Simulation summary

LiFeTaO4 (space group No. 91)
functional: PBE+U
unit cell volume (28 atoms): 328.7 Å³

AlB3N2As2 (space group No. 25)
functional: DFT (LDA)
unit cell volume: 103.9 Å³
number of formula units Z: 1